Calculated properties

[DFT-HSE06] InZn2AgS4 (I-4): Nv*K* (electrons, HSE06) = 0.9, effective mass m* of electrons along the axis of smallest mass from the HSE06 hybrid functional = 0.19 m_0, largest principal electron effective mass (HSE06) = 0.20 m_0, min[E_CB2(k) − E_CB1(k)] for k near the CBM (HSE06) = 1.79 eV, assured HSE06 conduction-band complexity factor = 0.9, assured electron density-of-states effective mass (HSE06) = 0.19 m_0
[DFT-HSE06] AlIn2N3 (Cmc2_1): Nv*K* (electrons, HSE06) = 0.9, effective mass m* of electrons along the axis of smallest mass from the HSE06 hybrid functional = 0.19 m_0, largest principal electron effective mass (HSE06) = 0.19 m_0, min[E_CB2(k) − E_CB1(k)] for k near the CBM (HSE06) = 2.72 eV, assured HSE06 conduction-band complexity factor = 0.9, assured electron density-of-states effective mass (HSE06) = 0.18 m_0
[DFT-HSE06] SrSO4 (strontium sulfate) (I4_1/a): Nv*K* (electrons, HSE06) = 1, effective mass m* of electrons along the axis of smallest mass from the HSE06 hybrid functional = 0.46 m_0, largest principal electron effective mass (HSE06) = 0.47 m_0, min[E_CB2(k) − E_CB1(k)] for k near the CBM (HSE06) = 0.76 eV, assured HSE06 conduction-band complexity factor = 1, assured electron density-of-states effective mass (HSE06) = 0.45 m_0
[DFT-HSE06] α-bismuth tetratitanate: Nv*K* (electrons, HSE06) = 1.5, effective mass m* of electrons along the axis of smallest mass from the HSE06 hybrid functional = 0.88 m_0, largest principal electron effective mass (HSE06) = 7.35 m_0, min[E_CB2(k) − E_CB1(k)] for k near the CBM (HSE06) = 0.00 eV, assured HSE06 conduction-band complexity factor = 0.6, assured electron density-of-states effective mass (HSE06) = 1.39 m_0